compound	method	remark	result
GaP(110) with a CuAlS2(110) overlayer	r2SCAN+rVV10 with HSE06 band edges	-	valence-band edge of CuAlS2 above that of GaP -0.603 eV; conduction-band edge of CuAlS2 above that of GaP 0.320 eV
BaGeO3(001) with a Ge2Sb2Te5(0001) overlayer	r2SCAN+rVV10 with HSE06 band edges	-	valence-band edge of Ge2Sb2Te5 above that of BaGeO3 2.57 eV; conduction-band edge of Ge2Sb2Te5 above that of BaGeO3 -2.60 eV
P-4m2 HgCdTe2(001) [zincblende (100)] on P42/mnm ZnSb2O6(100)	r2SCAN+rVV10 with HSE06 band edges	-	valence-band edge of HgCdTe2 above that of ZnSb2O6 3.37 eV; conduction-band edge of HgCdTe2 above that of ZnSb2O6 0.986 eV
FeSi(100) with a FeF2(001) overlayer	r2SCAN+rVV10 with HSE06 band edges	-	valence-band edge of FeF2 above that of FeSi -0.90 eV; conduction-band edge of FeF2 above that of FeSi 1.35 eV
F-43m InAs(100) on I-42m Cu2ZnSiTe4(001)	r2SCAN+rVV10 with HSE06 band edges	-	valence-band edge of InAs above that of Cu2ZnSiTe4 0.52 eV; conduction-band edge of InAs above that of Cu2ZnSiTe4 -0.07 eV
AlN(10-10) with a CaSb2O6(11-20) overlayer	r2SCAN+rVV10 with HSE06 band edges	-	valence-band edge of CaSb2O6 above that of AlN -1.43 eV; conduction-band edge of CaSb2O6 above that of AlN -2.27 eV
P21/c LaTaO4(100) on F-43m GaAs(110)	r2SCAN+rVV10 with HSE06 band edges	-	valence-band edge of LaTaO4 above that of GaAs -3.95 eV; conduction-band edge of LaTaO4 above that of GaAs -0.26 eV
RuSi(100) with a MgTa2O6(100) overlayer	r2SCAN+rVV10 with HSE06 band edges	-	valence-band edge of MgTa2O6 above that of RuSi -3.19 eV; conduction-band edge of MgTa2O6 above that of RuSi 0.56 eV
cubic LaAlO3(110) with a FeAs2(010) overlayer	r2SCAN+rVV10 with HSE06 band edges	-	valence-band edge of FeAs2 above that of LaAlO3 2.01 eV; conduction-band edge of FeAs2 above that of LaAlO3 -1.53 eV
SiO2(101) (I-42d) with a TiS2(0001) overlayer	r2SCAN+rVV10 with HSE06 band edges	-	valence-band edge of TiS2 above that of SiO2 4.36 eV; conduction-band edge of TiS2 above that of SiO2 -2.85 eV
RbLuS2(0001) with a cubic ZnS(110) overlayer	r2SCAN+rVV10 with HSE06 band edges	-	valence-band edge of ZnS above that of RbLuS2 -3.22 eV; conduction-band edge of ZnS above that of RbLuS2 -3.05 eV
InTaO4(110) with a PbSe(110) overlayer	r2SCAN+rVV10 with HSE06 band edges	-	valence-band edge of PbSe above that of InTaO4 3.34 eV
P63mc ZnS(10-10) [4H polytype] on C2221 Y3TaO7(110)	r2SCAN+rVV10 with HSE06 band edges	-	valence-band edge of ZnS above that of Y3TaO7 1.39 eV; conduction-band edge of ZnS above that of Y3TaO7 -0.24 eV
SrMnO3(100) with a tetragonal ZrO2(100) overlayer	r2SCAN+rVV10 with HSE06 band edges	-	valence-band edge of ZrO2 above that of SrMnO3 -1.03 eV; conduction-band edge of ZrO2 above that of SrMnO3 2.71 eV
Cmcm AgCuS(010) on P4/nmm BaHfN2(001)	r2SCAN+rVV10 with HSE06 band edges	-	valence-band edge of AgCuS above that of BaHfN2 -0.522 eV; conduction-band edge of AgCuS above that of BaHfN2 -1.54 eV
C2/m Gd3BiO3(20-1) on R3m InSe(0001)	r2SCAN+rVV10 with HSE06 band edges	4f levels left out	valence-band edge of Gd3BiO3 above that of InSe 1.12 eV; conduction-band edge of Gd3BiO3 above that of InSe 0.62 eV
I-42d CuAlSe2(101) on I-42d ZnSiAs2(101), fit 2	r2SCAN+rVV10 with dielectric-dependent hybrid r2SCAN band edges	this method missed its lab check	valence-band edge of CuAlSe2 above that of ZnSiAs2 -0.99 eV; conduction-band edge of CuAlSe2 above that of ZnSiAs2 -0.21 eV
Sr3Ti2O7(001) with a BaZrO3(100) overlayer	r2SCAN+rVV10 with HSE06 band edges	-	valence-band edge of BaZrO3 above that of Sr3Ti2O7 -0.0988 eV; conduction-band edge of BaZrO3 above that of Sr3Ti2O7 1.13 eV
hexagonal CuAlO2(11-20) with a BaNiO3(10-10) overlayer	r2SCAN+rVV10 with HSE06 band edges	-	valence-band edge of BaNiO3 above that of CuAlO2 -1.73 eV; conduction-band edge of BaNiO3 above that of CuAlO2 -2.03 eV
Si2CN4(100) with a MgTe(10-10) overlayer	r2SCAN+rVV10 with HSE06 band edges	-	valence-band edge of MgTe above that of Si2CN4 2.83 eV; conduction-band edge of MgTe above that of Si2CN4 0.17 eV
Pnma MoO3(100) on F-43m GaAs(110)	r2SCAN+rVV10 with HSE06 band edges	-	valence-band edge of MoO3 above that of GaAs -3.15 eV; conduction-band edge of MoO3 above that of GaAs -1.26 eV
Ge2ON2(110) with a BiAlO3(11-20) overlayer	r2SCAN+rVV10 with HSE06 band edges	-	valence-band edge of BiAlO3 above that of Ge2ON2 -0.0139 eV; conduction-band edge of BiAlO3 above that of Ge2ON2 -0.792 eV
CsS(101) with a Ge2As2Te5(0001) overlayer	r2SCAN+rVV10 with HSE06 band edges	-	valence-band edge of Ge2As2Te5 above that of CsS -0.08 eV; conduction-band edge of Ge2As2Te5 above that of CsS -2.34 eV
cubic PbTiO3(100) with a ZnSnP2(100) overlayer	r2SCAN+rVV10 with HSE06 band edges	-	valence-band edge of ZnSnP2 above that of PbTiO3 0.05 eV; conduction-band edge of ZnSnP2 above that of PbTiO3 -0.94 eV
AuBr(001) with a hexagonal MoS2(0001) overlayer	r2SCAN+rVV10 with HSE06 band edges	-	valence-band edge of MoS2 above that of AuBr 0.13 eV; conduction-band edge of MoS2 above that of AuBr -0.93 eV
Ge(111) with a Be2C(111) overlayer	r2SCAN+rVV10 with HSE06 band edges	-	valence-band edge of Be2C above that of Ge -0.491 eV; conduction-band edge of Be2C above that of Ge 0.747 eV
F-43m BN(100) on I-42m Cu2CdGeSe4(001)	r2SCAN+rVV10 with HSE06 band edges	-	valence-band edge of BN above that of Cu2CdGeSe4 -0.986 eV; conduction-band edge of BN above that of Cu2CdGeSe4 3.98 eV
Nd2O2Te(101) with a Ga2Te5(100) overlayer	r2SCAN+rVV10 with HSE06 band edges	4f levels left out	valence-band edge of Ga2Te5 above that of Nd2O2Te -1.35 eV; conduction-band edge of Ga2Te5 above that of Nd2O2Te -2.02 eV
Sm2O2Se(01-11) with a RbAgO(110) overlayer	r2SCAN+rVV10 with HSE06 band edges	4f levels left out	valence-band edge of RbAgO above that of Sm2O2Se -1.03 eV; conduction-band edge of RbAgO above that of Sm2O2Se -1.12 eV
GaAs(100) with a TlBiS2(01-12) overlayer, lattice match 4	r2SCAN+rVV10 with HSE06 band edges	-	valence-band edge of TlBiS2 above that of GaAs -0.173 eV; conduction-band edge of TlBiS2 above that of GaAs -1.08 eV
Cmcm NaAlF4(010) on P42/mnm MgF2(100), fit 2	r2SCAN+rVV10 with HSE06 band edges	-	valence-band edge of NaAlF4 above that of MgF2 1.64 eV; conduction-band edge of NaAlF4 above that of MgF2 1.30 eV
InN(10-10) with an InGaN2(100) [wurtzite (11-20)] overlayer	r2SCAN+rVV10 with HSE06 band edges	-	valence-band edge of InGaN2 above that of InN 0.23 eV; conduction-band edge of InGaN2 above that of InN 1.14 eV